{"formula": "MgAg2La", "sg": "Fm-3m, #225", "xc": "PET-MAD-S 1.6 (machine-learned potential)", "conventional cell volume [Å³]": 377.0, "number of atoms in the cell": 16}
{"formula": "Ti2MoB6", "sg": "R-3m, #166", "xc": "PBEsol", "conventional cell volume (hexagonal axes, 27 atoms) [Å³]": 226.8}
{"formula": "ordered Pd3Te0.5Se3.5", "sg": "Cm, #8", "xc": "r2SCAN+rVV10", "unit cell volume (28 atoms) [Å³]": 557.2, "volume per atom [Å³]": 19.90}
{"formula": "Ba5AcZn2Ta4O18", "sg": "P2/m, #10", "xc": "r2SCAN", "unit cell volume (30 atoms) [Å³]": 411.0}
{"formula": "Ba3ScAl2O9", "sg": "P-3m1, #164", "xc": "r2SCAN", "volume of the unit cell [Å³]": 191.4, "number of atoms in the cell": 15}
{"formula": "NbMo3N4", "sg": "C2/m", "xc": "r2SCAN", "conventional cell volume (16 atoms) [Å³]": 163.4}
{"formula": "ordered Zr2Sn0.25Ge0.75", "sg": "I4mm, #107", "xc": "PET-OMat-S (machine-learned potential)", "cell volume [Å³]": 504.0, "number of atoms in the cell": 24}
{"formula": "Mo3InTe3", "sg": "P6_3/m, #176", "xc": "PET-OMAD-S (machine-learned potential)", "unit cell volume (Z = 2) [Å³]": 345.6}
{"formula": "Ba2Pd4Sb2Se", "sg": "P-3m1, #164", "xc": "r2SCAN", "volume of the conventional unit cell (9 atoms) [Å³]": 226.6}
{"formula": "Mg8IrAg2", "sg": "C2/m, #12", "xc": "r2SCAN", "unit cell volume (22 atoms) [Å³]": 424.6}
{"formula": "KNa(HNO3)4(NO3)2", "sg": "P1", "xc": "r2SCAN+D3", "unit cell volume [Å³]": 351.3, "number of atoms in the cell": 30, "volume per atom [Å³]": 11.71}
{"formula": "AcNF", "sg": "C2/m, #12", "xc": "r2SCAN", "unit cell volume [Å³]": 202.0, "number of formula units Z": 4}
{"formula": "Sr4Sc7HfZr4AsS23", "sg": "P1, #1", "xc": "r2SCAN+rVV10", "unit cell volume [Å³]": 996.8, "number of atoms in the cell": 40}
{"formula": "Ga3PAsSb", "sg": "Cm, #8", "xc": "MACE-MPA-0 (machine-learned potential)", "unit cell volume (12 atoms) [Å³]": 293.1, "volume per atom [Å³]": 24.43}
{"formula": "rock-salt CdS", "sg": "Fm-3m, #225", "xc": "PBE+D3(BJ)", "unit cell volume (Z = 4) [Å³]": 158.7, "volume per atom [Å³]": 19.83}
{"formula": "cubic SrHfO3", "sg": "Pm-3m, #221", "xc": "PBEsol", "conventional cell volume (5 atoms) [Å³]": 68.71}